Calculations on N on O's site in Pr4Ga2O9 (space group P21/c) (site 4e at 0.07 0.75 0.89) with r2SCAN with HSE06 band edges (remark: 4f levels left out) yield a (+3/+2) defect level above the top of the valence band of 1.28 eV, a (+3/+2) defect level below the bottom of the conduction band of 3.88 eV, a (0/-1) defect level above the top of the valence band of 2.10 eV and a (0/-1) defect level below the bottom of the conduction band of 3.05 eV.
With HSE06, we obtain for V(Si) in Mg2Si2As3P (space group C2, no. 5) (remark: further charges may be stable) a (+2/+1) defect level above the top of the valence band of 0.59 eV, a (+2/+1) defect level below the bottom of the conduction band of 1.25 eV, a (+1/0) defect level above the top of the valence band of 0.60 eV, a (+1/0) defect level below the bottom of the conduction band of 1.24 eV, a (0/-2) defect level above the top of the valence band of 1.67 eV and a (0/-2) defect level below the bottom of the conduction band of 0.16 eV.
Calculations on CsRb3K2F6 (space group C2/m, no. 12) with r2SCAN yield a first-neighbor distance r(Rb–F) of 2.71 angstrom, a first-neighbor distance r(K–F) of 2.72 angstrom and a first-neighbor distance r(Cs–F) of 2.90 angstrom.
Calculations on BaOsO5 (space group Imm2) with r2SCAN yield a ΔE_f of -1.68 eV atom⁻¹.
With r2SCAN+U, we obtain for SrFeF5 (space group P21/c, no. 14) a bulk/shear modulus ratio of 2.07, a longitudinal wave speed c_L of 4.97 km s⁻¹, a v_t of 2.69 km s⁻¹, an average sound velocity of 3.01 km s⁻¹, a characteristic Debye temperature Θ of 377 K and a κ_ph,min of 1.0 W m-1 K-1.
With LDA, we obtain for Ta(Mo) in MgMo2Si2 (space group P4/mbm, no. 127) (1 in every 12 substituted) an electronic density of states near the Fermi level (within about 0.4 eV) of 0.262 states/eV per atom.
With HSE06 + SOC, we obtain for LaP5 (space group P21/m, no. 11) a 300 K conductivity-to-relaxation-time ratio (undoped) of 1.6e-05 ×10¹⁸ per Ω m s, a 600 K conductivity-to-relaxation-time ratio (undoped) of 0.017 ×10¹⁸ per Ω m s and a 900 K conductivity-to-relaxation-time ratio (undoped) of 0.22 ×10¹⁸ per Ω m s.
Calculations on Ag migration by the interstitial mechanism in BAs (zinc-blende, charge +1) with CCSD(T) embedded in RPA+ (remark: The region's orbitals weren't clearly set apart from the rest in both structures, so the two regions may not be alike; this method missed its lab check) yield an E_m (3D) of 1.03 eV.